Within MACE-MPA-0 (machine-learned potential), Cd$_2$Zn$_3$SSe$_4$ (R3m, rhombohedral) is found to have a lowest zone-centre optic mode frequency (negative when imaginary) of 27.54 1/cm.
strontium silver gold antimonide (Sr$_2$AgAu$_4$Sb$_3$) (P$\bar{4}$m2, tetragonal) (using the Ba$_2$AgAu$_4$Sb$_3$ cell parameters) was studied in GGA-PBEsol, where its lowest zone-centre optic mode frequency (negative when imaginary) equals -42.09 1/cm.